* HfTiZrSn (P4mm): DFT-HSE06 cell volume V (Z = 1) 83.64 Å³
* InAl<sub>2</sub>N<sub>3</sub> (No. 8): PET-MAD-S 1.6 (machine-learned potential) cell volume V (Z = 4) 286.7 Å³
* Ga2PN (P-4m2): PET-OMAD-S (machine-learned potential) conventional cell volume 61.41 Å³, number of atoms in the cell 4, volume per atom 15.35 Å³
* GeO<sub>2</sub> (No. 122): DFT-r2SCAN unit cell volume (Z = 4) 192.1 Å³
* BaMnO2 (C2/c): r2SCAN+U cell volume (32 atoms) 547.8 Å³
* SnZrBr<sub>6</sub> (No. 148): DFT-r2SCAN volume of the conventional unit cell (hexagonal axes, 24 atoms) 786.5 Å³
* Cs<sub>2</sub>LiAlCl<sub>6</sub> (No. 225): DFT (LDA) unit cell volume (Z = 4) 931.5 Å³, volume per atom 23.29 Å³
* Hf2NiSi3 (Fmmm): DFT-r2SCAN unit cell volume 737.8 Å³, number of atoms in the cell 48
* SrCaAl<sub>2</sub>O<sub>5</sub> (No. 8): SevenNet-0 (machine-learned potential) cell volume V (36 atoms) 441.2 Å³
* RuCo<sub>2</sub>GeSi<sub>2</sub> (No. 99): DFT-HSE06 volume of the unit cell (Z = 1) 69.94 Å³
* Al<sub>2</sub>S<sub>3</sub> (No. 167): r2SCAN+rVV10 unit cell volume (hexagonal axes) 513.9 Å³, number of atoms in the cell 30
* ZrSi<sub>2</sub>N<sub>4</sub> (No. 9): DFT-r2SCAN cell volume V 674.2 Å³, number of atoms in the cell 56
* SnGeS2 (R-3m): WC volume of the conventional unit cell (hexagonal axes) 261.7 Å³, number of formula units Z 3
* Si2GeC3 (Cm): DFT-r2SCAN volume of the conventional unit cell (Z = 8) 520.2 Å³
* LiC2O2 (C2/m): PBEsol+D3(BJ) conventional cell volume 214.3 Å³, number of formula units Z 4
* LaGd<sub>3</sub>Cd<sub>12</sub> (No. 187): DFT-r2SCAN unit-cell volume 388.0 Å³, number of formula units Z 1
* RbTaNb12O33 (Pmmm): DFT-r2SCAN volume of the conventional unit cell 721.4 Å³, number of atoms in the cell 47
* RhPd<sub>2</sub>As<sub>6</sub> (No. 14): DFT-r2SCAN volume of the unit cell 649.1 Å³, number of formula units Z 4, volume per atom 18.03 Å³
* SiSe<sub>2</sub> (No. 122): WC volume of the unit cell (Z = 4) 303.9 Å³
* Lu<sub>2</sub>MnSi<sub>4</sub> (No. 38): DFT-r2SCAN conventional cell volume 241.4 Å³, number of atoms in the cell 14
* MnFe<sub>2</sub>IrO<sub>6</sub> (No. 1): DFT-HSE06 unit-cell volume 103.1 Å³, number of atoms in the cell 10
* CdBiSb (No. 2): r2SCAN+rVV10 unit cell volume (6 atoms) 177.6 Å³
* CdMnS<sub>2</sub> (No. 164): DFT-PBEsol (remark: not the ground state) conventional cell volume 73.17 Å³, number of formula units Z 1
* Ruddlesden-Popper Ba<sub>2</sub>SnO<sub>4</sub>: r2SCAN0 conventional cell volume 225.8 Å³, number of formula units Z 2
* Y<sub>2</sub>MgGe<sub>2</sub> (No. 127): DFT-PBEsol volume of the conventional unit cell 217.5 Å³, number of formula units Z 2
* V2RuCoSi2 (Pmn21): DFT-PBE volume of the unit cell (12 atoms) 155.1 Å³
* Ga<sub>6</sub>AsP<sub>2</sub>Sb<sub>3</sub> (No. 12): r2SCAN+SOC unit-cell volume 492.0 Å³, number of formula units Z 2
* Ta2W3MoN6 (P3m1): PET-OMat-S (machine-learned potential) unit cell volume 147.9 Å³, number of atoms in the cell 12, volume per atom 12.32 Å³
* Ca3NiMnO6 (R-3c): DFT-r2SCAN (remark: not the ground state) cell volume V (hexagonal axes, 66 atoms) 757.8 Å³
* long-period superstructure epsilon-Cu<sub>3</sub>Sn: PET-OMATPES (a learned potential that was trained on r2SCAN), at its own relaxed structure and not DFT's unit cell volume (80 atoms) 1121 Å³, volume per atom 14.01 Å³
* SiGe (No. 156): Tersoff (force field) volume of the conventional unit cell (6 atoms) 127.7 Å³, volume per atom 21.28 Å³
* SrLa2YRu (P4/mmm): MACE-MPA-0 (machine-learned potential) conventional cell volume 179.3 Å³, number of formula units Z 1